Computed values

| Formula | Symmetry | Case | Method | Result |
|---|---|---|---|---|
| η-Ni3Ti | - | 300 K | DFT (r2SCAN) | median MFP of heat-carrying phonons 20 nm; median vg (heat carriers) 2.8 km s⁻¹; median phonon lifetime (heat-carrying modes) 8.8 ps |
| P2Se | P21/m | -0.75% biaxial strain in the (001) plane | rVV10 | lowest Γ-point phonon frequency excluding acoustic modes (imaginary reported as negative) 62.35 cm⁻¹ |